DFT results

[r²SCAN] SrMgGa2 (Pnma): resistivity times mean free path along worst axis = 43.1 ×10⁻¹⁶ Ω m²
[r²SCAN] Ag2As2O7 (Fd-3m): mean phonon frequency (Ag) = 147 cm-1, mean phonon frequency (As) = 286 cm-1, mean phonon frequency (O) = 443 cm-1
[r2SCAN+U] NiPdIrO6 (P-31c): mean Bader charge (Ni) = 1.45 e, mean Bader charge (Pd) = 1.54 e, mean Bader charge (Ir) = 2.24 e, mean Bader charge (O) = -0.87 e
[r2SCAN+rVV10] FrCaBiCl6 (P312): energy above hull = 41 meV/atom, density = 3.39 g/cm³, formation energy with spin-orbit coupling = -1.948 eV/atom
[r2SCAN+U shifted to the HSE06 gap] LaCu3Co4O12 (Im-3): refractive index at long wavelengths = 2.76, electronic permittivity = 7.60, refractive index at 589 nm = 3.12, onset of direct absorption at 1 per μm = 2.21 eV, calculated onset above band gap = 0.07 eV, onset of direct absorption at 10 per μm = 2.74 eV
[r²SCAN] Cu2CdSnS2Se2 (Amm2): energy relative to the Fmm2 order = -0.558 meV/atom
[r²SCAN] Y12Ni6Cd (Im-3): energy of formation = -0.3 eV per atom
[an estimate of Ce³⁺'s light (r2SCAN+U ΔSCF and a learned potential's force constants)] LiCa4B3N6 (Im-3m): estimated Stokes shift of Ce³⁺ = 0.32 eV, estimated width of each of Ce³⁺'s two emission bands at 300 K = 245 meV